First-principles data

compound & space group & method & result \\
\hline
RhPd2Pt6 & Immm & r2SCAN meta-GGA & cell volume (18 atoms) 270.3 Å³; volume per atom 15.02 Å³ \\
Zr3ON & C2/m & r2SCAN meta-GGA & conventional cell volume 288.6 Å³; number of formula units Z 4 \\
ordered Hg0.5Mg0.5Se & P3m1 & DFT (PBEsol) & unit cell volume 110.3 Å³; number of atoms in the cell 4 \\
In4P2AsSb & P1 & GFN1-xTB (tight binding) & cell volume V 228.9 Å³; number of formula units Z 1 \\
Mg5ZnO6 & C2/m & PET-OMAD-S (machine-learned potential) & cell volume 226.6 Å³; number of formula units Z 2 \\
Sc3B3N & P-3m1 & DFT (PBEsol) & unit-cell volume (14 atoms) 157.4 Å³ \\
Mo4S5Se3 & Cm & vdW-DF2 & cell volume V 519.1 Å³; number of formula units Z 2; volume per atom 21.63 Å³ \\
K2Sb2Co2O7 & C2/m & PBE+U & volume of the unit cell (26 atoms) 496.1 Å³; volume per atom 19.08 Å³ \\
CuSe2 & Pnnm & DFT (PBEsol) & cell volume 113.2 Å³; number of atoms in the cell 6 \\
K6VBr8 & Fm-3m & r²SCAN+U+rVV10 & unit cell volume (Z = 4) 2141 Å³ \\
MnNi3S4 & P-43m & GAM & unit cell volume 138.2 Å³; number of atoms in the cell 8 \\
AgCuBi & F-43m & r²SCAN-L & volume of the unit cell (Z = 4) 256.8 Å³; volume per atom 21.40 Å³ \\
AuSbSe2 & P3m1 & PET-OMat-S (machine-learned potential) & unit cell volume 122.9 Å³; number of atoms in the cell 4 \\
Ba3CoRuO6 & C2/c & PBE+U & cell volume (Z = 4) 693.4 Å³ \\
Ag5MnO4 & Pmn2_1 & PBE+U & cell volume V 307.6 Å³; number of formula units Z 2; volume per atom 15.38 Å³ \\
Rb3La2YO6 & C2/m & r2SCAN meta-GGA & cell volume 452.4 Å³; number of atoms in the cell 24; volume per atom 18.85 Å³ \\
C18H10ClN3O3 & P-1 & r²SCAN+rVV10 & conventional cell volume 741.3 Å³; number of atoms in the cell 70 \\
Pb3TeO4I2 & Amm2 & r2SCAN meta-GGA & unit cell volume 455.0 Å³; number of atoms in the cell 20; volume per atom 22.75 Å³ \\
Li2MgV3O8 & P31c & PBE+U & volume of the unit cell 292.9 Å³; number of atoms in the cell 28 \\
ordered Ga0.5Al0.5Te & P-1 & r²SCAN+rVV10 & unit cell volume 744.0 Å³; number of atoms in the cell 24; volume per atom 31.00 Å³ \\
CaAuZn2Ge & I4mm & rMS-RPBEl & unit cell volume 196.5 Å³; number of formula units Z 2 \\
Na2TiF5 & P2_1/c & r²SCAN+U & cell volume 417.6 Å³; number of formula units Z 4; volume per atom 13.05 Å³ \\
MgIn4As4Te & P-3m1 & r²SCAN+rVV10 & conventional cell volume 580.4 Å³; number of atoms in the cell 20; volume per atom 29.02 Å³ \\
Ca8Mn15NiSb16 & Cm & r²SCAN+rVV10 & cell volume (80 atoms) 2049 Å³ \\